Simulation summary

- GeSn5N8 (Pm): PET-OMat-S+D3(BJ) (machine-learned potential) cell volume V 218.9 Å³, number of formula units Z 1
- monoclinic ordered Sc₀.₇₅Ga₀.₂₅N (Pm): PET-MAD-S 1.6 (machine-learned potential) cell volume V (8 atoms) 102.4 Å³
- hexagonal SmRh₂ (P6/mmm): GGA-PBE cell volume V (3 atoms) 62.19 Å³
- 2H-InAs: vdW-DF3-opt2 cell volume V 115.9 Å³, number of atoms in the cell 4
- HfMoN2 (P-6m2): GGA-PBEsol cell volume V 49.47 Å³, number of atoms in the cell 4
- YZnPS (R-3m): r2SCAN+D3(BJ)-ATM cell volume V (hexagonal axes) 523.2 Å³, number of atoms in the cell 24
- orthorhombic HfRhCuSi₂ (F222): PET-MAD-S 1.6 (machine-learned potential) cell volume V (20 atoms) 288.9 Å³, volume per atom 14.44 Å³
- CuBiO2 (C2/m): LDA cell volume V (16 atoms) 266.5 Å³